Computed values

r2SCAN+rVV10 run on Mg4MnTe4S [I-4] finished: isochoric heat capacity C_V at T = 50 K = 86 J/(mol K), isochoric heat capacity C_V at T = 100 K = 155 J/(mol K), isochoric heat capacity C_V at T = 200 K = 215 J/(mol K), isochoric heat capacity C_V at T = 298 K = 232 J/(mol K), isochoric heat capacity C_V at T = 600 K = 245 J/(mol K), isochoric heat capacity C_V at T = 1000 K = 248 J/(mol K)
r2SCAN+rVV10 run on pyrite-type CdSe₂ [Pa3̄, no. 205] finished: isochoric heat capacity C_V at T = 50 K = 33.9 J/(mol K), isochoric heat capacity C_V at T = 100 K = 56.7 J/(mol K), isochoric heat capacity C_V at T = 200 K = 69.0 J/(mol K), isochoric heat capacity C_V at T = 298 K = 72.0 J/(mol K), isochoric heat capacity C_V at T = 600 K = 74.1 J/(mol K), isochoric heat capacity C_V at T = 1000 K = 74.7 J/(mol K)
r2SCAN+rVV10 run on monoclinic CsSnCl3 [P21/c] finished: isochoric heat capacity C_V at T = 50 K = 66.5 J/(mol K), isochoric heat capacity C_V at T = 100 K = 98.5 J/(mol K), isochoric heat capacity C_V at T = 200 K = 116.0 J/(mol K), isochoric heat capacity C_V at T = 298 K = 120.5 J/(mol K), isochoric heat capacity C_V at T = 600 K = 123.5 J/(mol K), isochoric heat capacity C_V at T = 1000 K = 124.5 J/(mol K)
DFT (r2SCAN) run on Sr(OH)Br [C2/m, no. 12] finished: isochoric heat capacity C_V at T = 50 K = 29.6 J/(mol K), isochoric heat capacity C_V at T = 100 K = 49.6 J/(mol K), isochoric heat capacity C_V at T = 200 K = 70.0 J/(mol K), isochoric heat capacity C_V at T = 298 K = 79.2 J/(mol K), isochoric heat capacity C_V at T = 600 K = 88.0 J/(mol K), isochoric heat capacity C_V at T = 1000 K = 91.2 J/(mol K)
DFT (r2SCAN) run on Ca₂Sc₂Si₂O [I4/mmm, no. 139] finished: isochoric heat capacity C_V at T = 50 K = 24.5 J/(mol K), isochoric heat capacity C_V at T = 100 K = 81.9 J/(mol K), isochoric heat capacity C_V at T = 200 K = 137.2 J/(mol K), isochoric heat capacity C_V at T = 298 K = 155.4 J/(mol K), isochoric heat capacity C_V at T = 600 K = 169.4 J/(mol K), isochoric heat capacity C_V at T = 1000 K = 172.9 J/(mol K)
DFT (r2SCAN) run on Be₂SnSiAs₄ [I4̄, no. 82] finished: isochoric heat capacity C_V at T = 50 K = 39.2 J/(mol K), isochoric heat capacity C_V at T = 100 K = 88.0 J/(mol K), isochoric heat capacity C_V at T = 200 K = 144.0 J/(mol K), isochoric heat capacity C_V at T = 298 K = 168.8 J/(mol K), isochoric heat capacity C_V at T = 600 K = 191.2 J/(mol K), isochoric heat capacity C_V at T = 1000 K = 196.0 J/(mol K)
r2SCAN+U run on ZnNiF₄ [P1̄, no. 2] finished: isochoric heat capacity C_V at T = 50 K = 23.4 J/(mol K), isochoric heat capacity C_V at T = 100 K = 63.0 J/(mol K), isochoric heat capacity C_V at T = 200 K = 109.2 J/(mol K), isochoric heat capacity C_V at T = 298 K = 127.8 J/(mol K), isochoric heat capacity C_V at T = 600 K = 143.4 J/(mol K), isochoric heat capacity C_V at T = 1000 K = 147.6 J/(mol K)
r2SCAN+rVV10 run on Ba₃GdInS₆ [R3̄c, no. 167] finished: isochoric heat capacity C_V at T = 50 K = 91 J/(mol K), isochoric heat capacity C_V at T = 100 K = 180 J/(mol K), isochoric heat capacity C_V at T = 200 K = 242 J/(mol K), isochoric heat capacity C_V at T = 298 K = 258 J/(mol K), isochoric heat capacity C_V at T = 600 K = 271 J/(mol K), isochoric heat capacity C_V at T = 1000 K = 273 J/(mol K)
DFT (r2SCAN) run on DyP₅ [P2₁/m, no. 11] finished: isochoric heat capacity C_V at T = 50 K = 26.4 J/(mol K), isochoric heat capacity C_V at T = 100 K = 63.0 J/(mol K), isochoric heat capacity C_V at T = 200 K = 108.0 J/(mol K), isochoric heat capacity C_V at T = 298 K = 126.6 J/(mol K), isochoric heat capacity C_V at T = 600 K = 143.4 J/(mol K), isochoric heat capacity C_V at T = 1000 K = 147.0 J/(mol K)
DFT (r2SCAN) run on Cu₃Cr₈SnS₁₆ [R3m, no. 160] finished: isochoric heat capacity C_V at T = 50 K = 101 J/(mol K), isochoric heat capacity C_V at T = 100 K = 305 J/(mol K), isochoric heat capacity C_V at T = 200 K = 538 J/(mol K), isochoric heat capacity C_V at T = 298 K = 619 J/(mol K), isochoric heat capacity C_V at T = 600 K = 678 J/(mol K), isochoric heat capacity C_V at T = 1000 K = 692 J/(mol K)
r2SCAN+rVV10 run on NbSbF10 [P-1] finished: isochoric heat capacity C_V at T = 50 K = 64 J/(mol K), isochoric heat capacity C_V at T = 100 K = 131 J/(mol K), isochoric heat capacity C_V at T = 200 K = 202 J/(mol K), isochoric heat capacity C_V at T = 298 K = 239 J/(mol K), isochoric heat capacity C_V at T = 600 K = 280 J/(mol K), isochoric heat capacity C_V at T = 1000 K = 292 J/(mol K)
DFT (r2SCAN) run on cubic Hf₃N₄ [I4̄3d, no. 220] finished: isochoric heat capacity C_V at T = 50 K = 25.2 J/(mol K), isochoric heat capacity C_V at T = 100 K = 57.4 J/(mol K), isochoric heat capacity C_V at T = 200 K = 103.6 J/(mol K), isochoric heat capacity C_V at T = 298 K = 131.6 J/(mol K), isochoric heat capacity C_V at T = 600 K = 161.0 J/(mol K), isochoric heat capacity C_V at T = 1000 K = 169.4 J/(mol K)